DFT results

SnPS3 in R-3, uniaxial strain ε = -2% along [11-20] by rVV10 (remark: without LO-TO splitting) => highest-frequency Γ mode without LO–TO splitting 522 cm-1